DFT results

At the HSE level, Ta2PdSi2 [Immm] shows a bulk modulus of 226 GPa. According to DD-RSH-CAM, W in an interstitial position (W_i) in cubic Sc2O3 (remark: further charges may be stable) has an emission width at 300 K (hole capture at charge +2) of 0.64 eV. At the r²SCAN level, the Ti-Ta-Au compound TiTa2Au [P4mm] shows a permittivity at 633 nm (ε1) of -2.1 and a permittivity at 633 nm (ε2) of 19. At the r2SCAN with HSE06 band edges level, a vacancy on the Y sublattice (V_Y) in alpha-YSF (in the growth limit that most favours this defect) (remark: further charges may be stable) shows a formation energy with Fermi level at valence band top (charge +1) of 1.96 eV, a formation energy with Fermi level at valence band top (charge -1) of 3.98 eV, a formation energy with Fermi level at valence band top (charge -2) of 5.08 eV and a formation energy with Fermi level at valence band top (charge -3) of 6.26 eV. According to r²SCAN, the Zr-Zn-Al compound Zr6ZnAl [P4/mmm] has an elastic constant (C11) of 149 GPa, an elastic constant (C12) of 73.8 GPa, an elastic constant (C13) of 74.3 GPa, an elastic constant (C33) of 148 GPa, an elastic constant (C44) of 66.9 GPa and an elastic constant (C66) of 67.6 GPa. According to r2SCAN+U, Cs2TlUBr6 [Pmmn] has a magnetisation of 0.077 T. At the PBEsol+SOC level, the Y-Ir-Au-In compound Y3Ir2AuIn3 [P-62m] shows a superconducting temperature at other mu star (0.10) of 1.7 K and a superconducting temperature at other mu star (0.16) of 0.53 K. According to r2SCAN+U, the calcium nickel oxide Ca3Ni2O7 [Cmc21] has a mean on site force constant (Ca) of 126 N/m, a mean on site force constant (Ni) of 371 N/m and a mean on site force constant (O) of 156 N/m. At the r²SCAN level, a small electron polaron in hafnium oxide HfO2 [Pca21] shows a trapping energy of 0.36 eV, a level below conduction band of 1.33 eV, a distortion energy of 0.97 eV and a hopping barrier of 0.13 eV. At the r²SCAN level, Mn12Ge4N3 [P4/m] shows a net magnetic moment of 0.00 μB per atom. At the r²SCAN level, Rb2ReO2F4 [Cmc21] shows a mean electron effective mass of 21.00 electron masses. At the r²SCAN level, the barium copper arsenide BaCuAs [P-6m2] shows a r2SCAN gap without the coupling of 0.21 eV. According to r²SCAN, MgGe2O5 [P-1] has an isochoric specific heat at 298 K of 0.561 J/(g K). At the PBEsol+DMFT at 600 K with a fixed double counting, paramagnetic level, the niobium chromium silicide NbCrSi [P-62m] shows a paramagnet's gap by DMFT of 0.0 eV, a mass enhancement by DMFT of 2.10, an electronic heat capacity coefficient γ by DMFT, per formula unit of 15.3 mJ/(mol K²), a largest instantaneous local moment along one axis by DMFT of 2.33 μB and a paramagnet's largest lasting local moment along one axis by DMFT of 1.10 μB. At the r2SCAN+U level, huntite-type NdFe3(BO3)4 (calculated at 600 K) shows a frequency below which heat is carried (50%) of 102 cm-1 and a frequency below which heat is carried (90%) of 289 cm-1. At the GGA-PBEsol level, NaCuMgSnSe4 [I-4] shows a hole mass (harmonic mean over directions) of 0.253 m_e, a shear modulus (Hill average) of 11.13 GPa, a Young's modulus (Hill average) of 30.81 GPa, an elastic constant C11 of 51.84 GPa and an elastic constant C12 of 40.55 GPa. According to r2SCAN+rVV10, amorphous Ge39Sb12Se27S22 (remark: a learned potential made the glass) has a density of 4.50 g/cm³. According to r²SCAN, a (100)-oriented surface of scandium molybdenum nitride Sc3MoN4 [I-43m] has a surface ionization energy of 2.88 eV. At the r²SCAN level, the cerium tungsten carbide Ce2WC2 [P42/mnm] shows a formation energy of -0.35 eV per atom. At the r²SCAN level, ordered CaMg0.5Zn1.5Ga2 [P-4m2] shows a mean Bader basin volume (Ca) of 14.7 Å³, a mean Bader basin volume (Mg) of 6.9 Å³, a mean Bader basin volume (Zn) of 20.3 Å³ and a mean Bader basin volume (Ga) of 24.7 Å³. According to GGA-PBEsol, vacancy-ordered double perovskite Cs2TeBr6 [Fm-3m] has a lowest optical phonon at the zone centre (negative if imaginary) of 27.75 cm⁻¹. At the r2SCAN+SOC level, Pb2MnAlO2(BO3)2 [P21/c] shows a spin magnetisation of 0.27 T. At the r²SCAN level, MgNbZnIn [Pmmm] shows a permittivity at 633 nm (ε1) of 6.5 and a permittivity at 633 nm (ε2) of 18. At the r²SCAN level, Sc2TeO6 [P321] (calculated at 300 K) shows a frequency below which heat is carried in 100 nm grains (50%) of 81 cm-1 and a frequency below which heat is carried in 100 nm grains (90%) of 229 cm-1.